At the r2SCAN+rVV10 level, orthorhombic NbC$_{2}$H$_{6}$SeCl$_{5}$ (Cmc2$_{1}$) shows an EFG V$_{zz}$ (Nb) of 5.90 ×10²¹ V/m², an electric field gradient asymmetry η at the niobium nucleus of 0.10, a magnitude of e²qQ/h at the Nb site of 45.6 MHz, a highest nuclear quadrupole resonance frequency of niobium of 7.60 MHz, an EFG V$_{zz}$ (C) of 3.33 ×10²¹ V/m² and an electric field gradient asymmetry η at the carbon nucleus of 0.02.
At the r2SCAN+U+rVV10 level, triclinic Br6 In1 Tl2 V1 (P$\bar{1}$) shows an EFG V$_{zz}$ (V) of 6.69 ×10²¹ V/m², an electric field gradient asymmetry η at the vanadium nucleus of 0.47, a magnitude of e²qQ/h at the V site of 8.41 MHz and a highest nuclear quadrupole resonance frequency of vanadium of 1.76 MHz.
According to r²SCAN, trigonal Au2 Mg1 Sr1 Zn2 (P$\bar{3}$m1) has an EFG V$_{zz}$ (Sr) of -3.64 ×10²¹ V/m², an electric field gradient asymmetry η at the strontium nucleus of 0.00, a magnitude of e²qQ/h at the Sr site of 26.9 MHz, a highest nuclear quadrupole resonance frequency of strontium of 4.48 MHz, an EFG V$_{zz}$ (Mg) of 0.71 ×10²¹ V/m² and an electric field gradient asymmetry η at the magnesium nucleus of 0.00.
According to r2SCAN+rVV10, orthorhombic Br5 C1 K2 O1 Os1 (Pnma) has an EFG V$_{zz}$ (K) of 0.65 ×10²¹ V/m², an electric field gradient asymmetry η at the potassium nucleus of 0.30, a magnitude of e²qQ/h at the K site of 0.954 MHz, a highest nuclear quadrupole resonance frequency of potassium of 0.484 MHz and an electric field gradient asymmetry η at the carbon nucleus of 0.00.
At the r²SCAN level, cubic Au1 Ca6 Ir1 Sr2 (Fm$\bar{3}$m) shows an EFG V$_{zz}$ (Sr) of 0.00 ×10²¹ V/m², an EFG V$_{zz}$ (Ca) of -4.08 ×10²¹ V/m², an electric field gradient asymmetry η at the calcium nucleus of 0.00, a magnitude of e²qQ/h at the Ca site of 4.03 MHz, a highest nuclear quadrupole resonance frequency of calcium of 0.863 MHz and an EFG V$_{zz}$ (Ir) of 0.00 ×10²¹ V/m².
According to r²SCAN, cubic Mg3 Ni2 Ti1 (Fd$\bar{3}$m) has an EFG V$_{zz}$ (Mg) of 1.23 ×10²¹ V/m², an electric field gradient asymmetry η at the magnesium nucleus of 0.84, a magnitude of e²qQ/h at the Mg site of 5.91 MHz, a highest nuclear quadrupole resonance frequency of magnesium of 1.61 MHz, an EFG V$_{zz}$ (Ti) of -4.59 ×10²¹ V/m² and an electric field gradient asymmetry η at the titanium nucleus of 0.00.
According to r2SCAN+rVV10, AgICl (C2/m) has an EFG V$_{zz}$ (Cl) of -7.86 ×10²¹ V/m², an electric field gradient asymmetry η at the chlorine nucleus of 0.41, a magnitude of e²qQ/h at the Cl site of 15.5 MHz and a highest nuclear quadrupole resonance frequency of chlorine of 7.98 MHz.
At the r2SCAN+rVV10 level, SrCa8As6 (R-3) shows an EFG V$_{zz}$ (Sr) of 1.40 ×10²¹ V/m², an electric field gradient asymmetry η at the strontium nucleus of 0.00, a magnitude of e²qQ/h at the Sr site of 10.3 MHz, a highest nuclear quadrupole resonance frequency of strontium of 1.72 MHz, an EFG V$_{zz}$ (As) of 2.37 ×10²¹ V/m² and an electric field gradient asymmetry η at the arsenic nucleus of 0.90.
According to r²SCAN, tetragonal Ag1 Bi2 O4 (P4/ncc) has an EFG V$_{zz}$ (Ag) of 10.1 ×10²¹ V/m², an electric field gradient asymmetry η at the silver nucleus of 0.00, an EFG V$_{zz}$ (Bi) of -60.8 ×10²¹ V/m², an electric field gradient asymmetry η at the bismuth nucleus of 0.47, a magnitude of e²qQ/h at the Bi site of 620 MHz and a highest nuclear quadrupole resonance frequency of bismuth of 102 MHz.
At the r²SCAN level, cubic Ga2 La5 Ru3 (I2$_{1}$3) shows an EFG V$_{zz}$ (Ru) of -15.8 ×10²¹ V/m², an electric field gradient asymmetry η at the ruthenium nucleus of 0.80, a magnitude of e²qQ/h at the Ru site of 176 MHz, a highest nuclear quadrupole resonance frequency of ruthenium of 48.1 MHz, an EFG V$_{zz}$ (Ga) of 6.96 ×10²¹ V/m² and an electric field gradient asymmetry η at the gallium nucleus of 0.00.
According to r2SCAN+rVV10, tetragonal Ba4 In2 S5 Te2 (P4/mbm) has an EFG V$_{zz}$ (In) of 4.29 ×10²¹ V/m², an electric field gradient asymmetry η at the indium nucleus of 0.61, a magnitude of e²qQ/h at the In site of 80.0 MHz, a highest nuclear quadrupole resonance frequency of indium of 12.9 MHz, an EFG V$_{zz}$ (Te) of -31.9 ×10²¹ V/m² and an electric field gradient asymmetry η at the tellurium nucleus of 0.19.
According to r²SCAN, tetragonal Au1 In2 Rh1 (P4/mmm) has an EFG V$_{zz}$ (Rh) of 2.49 ×10²¹ V/m², an electric field gradient asymmetry η at the rhodium nucleus of 0.00, an EFG V$_{zz}$ (In) of 1.51 ×10²¹ V/m², an electric field gradient asymmetry η at the indium nucleus of 0.00, a magnitude of e²qQ/h at the In site of 28.2 MHz and a highest nuclear quadrupole resonance frequency of indium of 4.69 MHz.